Simulation summary

[AK13] Sr3VO4 [#13]: net magnetization = 0.00 μ_B/atom